Computed values

We ran PBE on cubic Laves phase Ir2Nd and found that its conventional cell volume (Z = 8) is 454.3 Å³ and its volume per atom is 18.93 Å³.
When Ta6GeSi2 (space group P-62m) is calculated with LDA, the cell volume is 143.3 Å³ and the number of formula units Z is 1.
We ran r2SCAN on TaTi2MgO6 (space group R3) and found that its unit cell volume (hexagonal axes, 30 atoms) is 319.1 Å³.
When Pd2Ge (space group P6_3/mmc) is calculated with PBE, the unit-cell volume is 92.01 Å³, the number of atoms in the cell is 6 and the volume per atom is 15.34 Å³.